First-principles data

* Ba$_{2}$GdInSe$_{5}$ in Cmc2$_{1}$: r2SCAN0 conventional cell volume 1097 Å³, number of formula units Z 4